Formula; Space group; Case; Functional; Remark; Result; experimental value
LaC2 on AlGaN2(0001); -; -; r2SCAN with HSE06 band edges; this method failed its lab check; "electron barrier 0.93 eV; hole barrier 3.25 eV"; -
CdS; R3m; -; r2SCAN and r2SCAN+rVV10; -; highest polar longitudinal frequency 300 cm-1; CdS (P63mc): zone-centre LO phonon = 305 cm⁻¹
TbAu2Si2; I4/mmm, #139; -; r²SCAN; -; states at the Fermi level 0.23 per eV per atom; -
epsilon-Bi2O3; -; -; r²SCAN; -; "shear modulus 25 GPa; Young's modulus 59 GPa"; Bi2O3 (β (tetragonal)): Young's modulus = 90 GPa (490 nm film on fused quartz, (021) oriented, nanoindentation)
ScMgCu4Sn2; P4/mmm, #123; 119Sn Mössbauer spectrum; r²SCAN; -; mean isomer shift against CaSnO3 or SnO2 1.45 mm/s; -
GaSe2; P1; electrons; HSE06+SOC; -; "highest power factor over relaxation time (300 K) 14 ×10¹⁰ W/(m K² s); highest power factor over relaxation time (600 K) 46 ×10¹⁰ W/(m K² s); highest power factor over relaxation time (900 K) 84 ×10¹⁰ W/(m K² s)"; -
CaMg2Sb2; P-3m1, #164; for T = 600 K; r2SCAN+rVV10; -; "frequency below which heat is carried in 100 nm grains (50%) 60 cm-1; frequency below which heat is carried in 100 nm grains (90%) 106 cm-1"; -
zincblende BeO; -; nitrogen at the oxygen position (N_O), 1 out of 27; LDA; -; "calculated widest gap near the Fermi level 5.739 eV; calculated gap between filled and empty levels 0.000 eV"; undoped BeO (P63mc): band gap = 10.6 eV
K2Au2P2Se6; C2/m, #12; -; HSE06+SOC; -; undoped Seebeck coefficient with scattering by density of states (900 K) -898 μV/K; -
Hf2FeRu; P4/mmm, #123; -; r²SCAN; -; mean interband ε2 from 800 to 2500 nm 30; -
Ba4Ir2O9(0001); P-3m1, #164; BaO3-terminated, with Ir beneath; r²SCAN; -; work function 3.84 eV; -
TlIBr2; R-3m, #166; -; r2SCAN+rVV10; -; "density 4.59 g/cm³; energy above competing phases 111 meV/atom; cohesive energy 2.12 eV/atom"; -